[r²SCAN+rVV10] Cs4NpCl7 [C2/m]: electron DOS effective mass = 18 m0, effective DOS N_c (T = 300 K) = 1.9e+21 per cm³, spacing of the two lowest conduction bands in the spin channel of the CBM = 0.06 eV, m*_DOS,h = 15 m0, valence-band effective DOS at 300 K = 1.4e+21 per cm³, spacing between the uppermost valence band and the next one of like spin = 0.15 eV
[r²SCAN+rVV10] K1 Rb1 Te2 Tl2 [P-3m1]: electron DOS effective mass = 1.9 m0, effective DOS N_c (T = 300 K) = 6.6e+19 per cm³, splitting between the lowest and second-lowest conduction bands = 0.65 eV, m_h = 0.55 m0, m*_DOS,h = 1.3 m0, valence-band effective DOS at 300 K = 3.8e+19 per cm³
[r²SCAN+rVV10] C₁₄H₁₄OSe [P-1]: electron DOS effective mass = 7.0 m0, effective DOS N_c (T = 300 K) = 4.7e+20 per cm³, splitting between the lowest and second-lowest conduction bands = 0.01 eV, m_h = 4.8 m0, m*_DOS,h = 8.5 m0, valence-band effective DOS at 300 K = 6.2e+20 per cm³
[r²SCAN+U] Mg1 Ni1 O9 Ti3 Zn1 [P3]: electron DOS effective mass = 9.1 m0, effective DOS N_c (T = 300 K) = 6.9e+20 per cm³, spacing of the two lowest conduction bands in the spin channel of the CBM = 0.03 eV, energy distance to the bottom of the conduction band of opposite spin = 0.05 eV, m_h = 10 m0, m*_DOS,h = 8.8 m0
[r2SCAN meta-GGA] Ba1 Cl1 O3 V1 [Pnma]: electron DOS effective mass = 3.8 m0, effective DOS N_c (T = 300 K) = 1.8e+20 per cm³, splitting between the lowest and second-lowest conduction bands = 0.00 eV, m_h = 3.6 m0, m*_DOS,h = 8.2 m0, valence-band effective DOS at 300 K = 5.9e+20 per cm³
[r²SCAN+rVV10] Ac2 Ho1 Rb3 Te6 [C2/m]: electron DOS effective mass = 1.2 m0, effective DOS N_c (T = 300 K) = 3.3e+19 per cm³, splitting between the lowest and second-lowest conduction bands = 0.19 eV, m_h = 0.79 m0, m*_DOS,h = 1.3 m0, valence-band effective DOS at 300 K = 3.9e+19 per cm³
[r²SCAN+rVV10] I4 In1 K2 Tl1 [P2/m]: electron DOS effective mass = 0.48 m0, effective DOS N_c (T = 300 K) = 8.4e+18 per cm³, splitting between the lowest and second-lowest conduction bands = 0.46 eV, m_h = 2.4 m0, m*_DOS,h = 3.5 m0, valence-band effective DOS at 300 K = 1.6e+20 per cm³
[r²SCAN+rVV10] Ca3 Cl10 Rb4 [I4/mmm]: electron DOS effective mass = 0.46 m0, effective DOS N_c (T = 300 K) = 7.8e+18 per cm³, splitting between the lowest and second-lowest conduction bands = 0.27 eV, m_h = 5.1 m0, m*_DOS,h = 5.9 m0, valence-band effective DOS at 300 K = 3.6e+20 per cm³